Simulation summary

DFT (PBEsol) predicts that Sn₃Ge₂Si (No. 44) has a lowest zone-center optical phonon frequency (negative if imaginary) of 53.50 cm-1, a directionally averaged lattice thermal conductivity κ_L at 300 K of 17.43 W/(m·K) and an average lattice thermal conductivity of the isotopically pure crystal at 300 K of 18.89 W/(m·K).

PET-OMAD-S (machine-learned potential) predicts that In2Ga2AlSb5 (I-4m2) has a lowest zone-center optical phonon frequency (negative if imaginary) of 36.65 cm-1.

DFT (PBEsol) gives Ni₂Mn₃ (No. 71) a lowest zone-center optical phonon frequency (negative if imaginary) of 97.95 cm-1.

DFT (r2SCAN) predicts that ZrLi₃NaSe₄ (No. 215) has a lowest zone-center optical phonon frequency (negative if imaginary) of 65.55 cm-1, an ε_∞ (isotropic average) of 3.602, an orientationally averaged refractive index in the long-wavelength limit of 1.898 and a refractive index difference n_e − n_o of 0.000.

DFT (r2SCAN) predicts that ordered InP₀.₂₅As₀.₂₅Sb₀.₅ (No. 115) has a lowest zone-center optical phonon frequency (negative if imaginary) of 39.48 cm-1.

SOGGA gives SnLi₂K₂Se₄ (No. 12) a lowest zone-center optical phonon frequency (negative if imaginary) of 73.09 cm-1.

DFT (r2SCAN) predicts that Al₂Pt₃La (No. 191) (strained +4.5% in shear between [0001] and [112̄0]) has a lowest zone-center optical phonon frequency (negative if imaginary) of 11.83 cm-1.

hybrid DFT (HSE06) predicts that SnIn₂Rh₂ (No. 164) ((0001) plane strained biaxially by +1.5%) has a lowest zone-center optical phonon frequency (negative if imaginary) of 103.9 cm-1.